Computed values

* 9R-cesium nickel fluoride: r²SCAN+U (remark: without LO-TO splitting) highest-frequency Γ mode without LO–TO splitting 459 cm-1
* BaPdInSn₂ [I4mm, No. 107]: DFT (r2SCAN) avg. Bader vol. (Ba) 27.9 Å3, avg. Bader vol. (Pd) 24.8 Å3, avg. Bader vol. (In) 27.1 Å3, avg. Bader vol. (Sn) 28.3 Å3
* LaPtAlO₆ [P312, No. 149], biaxially strained by -2% in the (101̄0) plane: DFT (r2SCAN) c-axis lattice parameter 5.109 Å, density ρ 6.665 g/cm³, mean NN distance 1.949 Å, shortest La nearest-neighbour distance 2.385 Å, longest La bond length in the first coordination shell 2.430 Å, out-of-plane strain normal to (101̄0) 1.937 %
* Pr₂O₂S (011̄1)/PbBr₂ (101): r²SCAN+rVV10 ideal work of separation 0.459 J/m², shortest interfacial contact distance 2.31 Å, interfacial dipole energy -0.587 eV
* Sc4CoPt3 [Pmmm]: DFT (r2SCAN) absolute local spin moment on Co including SOC 1.64 Bohr magnetons
* MgBe₂WN₄ [I4̄2m, No. 121]: r²SCAN+rVV10 bulk modulus 173 GPa
* Rb2KInBr4 [P2/m]: r²SCAN+rVV10 effective hole mass along the crystallographic c axis 2.9 m₀, hole effective mass along the b axis 4.2 m₀, mh* normal to the bc plane 7.8 m₀
* calcium aluminum pentahydride [P2₁/c, No. 14], temperature: 300 K: DFT (r2SCAN) phonon frequency at 50% of cumulative κ_lat (grain size 100 nm) 88 cm-1, phonon frequency at 90% of cumulative κ_lat (grain size 100 nm) 170 cm-1
* Zr₃PdPt₂ZnAl₂ [Amm2, No. 38]: DFT (r2SCAN) Zr 4d orbital occupancy per atom 3.0, DOS-weighted average of E − EF over occupied Zr 4d states -2.61 eV, Pd 4d orbital occupancy per atom 9.3, DOS-weighted average of E − EF over occupied Pd 4d states -4.03 eV, Pt 5d orbital occupancy per atom 8.9, DOS-weighted average of E − EF over occupied Pt 5d states -4.22 eV
* orthorhombic aluminum molybdate, Mo on the Al site: hybrid DFT (HSE06) E(0/-1) - E_VBM 5.12 eV, E_CBM - E(0/-1) 0.16 eV
* TiPdAu [I4mm]: DFT-PBEsol (remark: without LO-TO splitting) highest-frequency Γ mode without LO–TO splitting 218 cm-1
* C₁₈H₁₀Cl₂N₂O₂ [P1̄, No. 2]: r²SCAN+rVV10 shifted to the HSE06 gap n∞ 2.11, electronic contribution to the dielectric constant 4.47, refractive index at 589 nm 2.74, long-wavelength birefringence 0.926, birefringence Δn at 589 nm 2.259, direct absorption onset at α = 1 μm⁻¹ 1.82 eV
* Ti₂AuGa₃ [Imm2, No. 44]: DFT (r2SCAN) ε2 at 3 eV excluding the intraband (Drude) term 16, ε2 at 5 eV excluding the intraband (Drude) term 15
* Fe₆Co [C2/m, No. 12]: DFT (r2SCAN) volume per atom 11.6 Å3/atom
* LaSm₂Th₄N₇ [P6₃/mmc, No. 194]: DFT (r2SCAN) polarization contrast in reflectance at 633 nm 21 points, CIELAB a* − b* 39
* KLiSe [P4/nmm, No. 129], under 1.5 GPa: DFT-PBEsol lowest optical-branch frequency at the BZ center (negative for an imaginary mode) 94.68 cm-1, average κL at 300 K 4.875 W m⁻¹ K⁻¹, κ_lat ⊥ c at 300 K 5.814 W m⁻¹ K⁻¹, average lattice thermal conductivity of the isotopically pure crystal at 300 K 5.221 W m⁻¹ K⁻¹